DFT results

r2SCAN predicts that orthorhombic Pd₄PtSn [Cmmm] has a bare intraband plasma frequency ħω_p of 4.49 eV, a lowest principal unscreened plasma frequency of 3.33 eV, a first (lowest) plasmon energy of 21.55 eV, a plasmonic quality factor −ε1/ε2 at 633 nm of 0.42, a solar absorptance of an opaque sample of 35 % and a visible light transmittance of a 10 nm film of 23 %.

r2SCAN predicts that tetragonal HfZr₂Ni₂ [P4/mbm] has a bare intraband plasma frequency ħω_p of 2.68 eV, a lowest principal unscreened plasma frequency of 2.14 eV, a first (lowest) plasmon energy of 14.95 eV, a plasmonic quality factor −ε1/ε2 at 633 nm of 0.34, a solar absorptance of an opaque sample of 38 % and a visible light transmittance of a 10 nm film of 24 %.